compound & space group & system & theory & remark & result \\
\hline
ScNi4Si2 & P42/mnm, No. 136 & - & r2SCAN & - & principal component of the electric field gradient at the scandium site -1.20 ×10²¹ V/m²; Sc quadrupolar asymmetry parameter ηQ 0.12; Sc quadrupolar coupling constant CQ (absolute value) 6.38 MHz; frequency of the uppermost Sc NQR line 1.37 MHz; principal component of the electric field gradient at the nickel site -1.69 ×10²¹ V/m²; Ni quadrupolar asymmetry parameter ηQ 0.56 \\
Ba8PdPtP2 & C2/m, No. 12 & - & r2SCAN & - & average volume per atom 49.1 Å^3/atom \\
full-Heusler ScPd2Sn & - & - & r2SCAN & - & TCR at 300 K 0.34 % per K; volume resistivity at 77 K 11 uOhm cm; electrical resistivity ρ at 300 K of a 8 nm wire oriented along the most favourable of the three axes 63 uOhm cm; electronic mean free path λ at T = 300 K weighted by contribution to the current 3.7 nm; Drude momentum relaxation time at 300 K 5.1 fs; electronic part of the thermal conductivity at 300 K derived from the electrical resistivity via the W–F law 16 W/(m·K) \\
tetragonal bismuth chloride oxide & P4/nmm, No. 129 & substitutional carbon impurity at the oxygen site (C_O), in the growth that favours it most & r2SCAN+rVV10 with HSE06 band edges & further charges may be stable & formation energy (EF = Eg/2) 3.59 eV \\